Calculated properties

formula	symmetry	system	functional	result	experiment
BaPd2Au10	Fmmm	-	DFT (r2SCAN)	electric field gradient (EFG) V_zz at barium nuclei -1.73 ×10²¹ V/m²; quadrupole asymmetry parameter for barium 0.01; modulus of the barium nuclear quadrupole coupling e²Qq/h 9.85 MHz; highest NQR transition frequency for Ba 4.93 MHz; electric field gradient (EFG) V_zz at palladium nuclei -5.70 ×10²¹ V/m²; quadrupole asymmetry parameter for palladium 0.73	-
Nb2VO7	P21/c	-	r2SCAN+U+rVV10	net spin moment 0.00 μB per atom	-
GeVS2	P63/mmc	-	DFT (r2SCAN)	E_form -0.69 eV atom⁻¹	-
Sr2Rh2Sb	C2/c	-	DFT (r2SCAN)	second-order elastic constant C11 113 GPa; second-order elastic constant C12 45.1 GPa; second-order elastic constant C13 59.5 GPa; second-order elastic constant C22 94.7 GPa; second-order elastic constant C23 47.1 GPa; second-order elastic constant C33 121 GPa	-
Rh2NiAl4	R-3m	-3% biaxial strain in the (0001) plane	DFT (PBEsol)	density of states N(E) averaged over approximately E_F ± 0.2 eV 0.261 states/eV per atom; strain energy per atom 24.86 meV atom⁻¹; average in-plane stress (σ_xx + σ_yy)/2 (tensile > 0) -9.605 GPa	-
gadolinium disilicate	P21/c	-	DFT (r2SCAN)	G-modulus 59.7 GPa; Young's modulus (Y) 157 GPa; ν 0.31; mass density 5.47 g/cm^3; bulk modulus under hydrostatic loading 136 GPa; universal elastic anisotropy (A_U) 1.4	Gd2Si2O7 (phase not stated): density 5.34 g/cm³
Cu2InAlSe2S2	P1	-	r2SCAN, averaged at 300 K, over all directions	average hole effective mass 0.97 m₀	-
KTl3(CO3)4	R32	-	DFT (r2SCAN)	unscreened Drude plasma energy 1.78 eV; minimum unscreened plasma energy over polarizations 1.59 eV; lowest plasmon energy 1.29 eV; width of the transparent region above the plasmon frequency 0.83 eV; absorptance averaged over the solar spectrum in the opaque limit 80 %; visible light transmittance of a 10 nm film 80 %	-